crystal  space group  theory  density of states at the Fermi level with spin-orbit coupling [per eV per atom]
IrInGa  P-62m  r²SCAN  0.33
tetragonal BaIrB  P4/nmm  r²SCAN+rVV10  0.45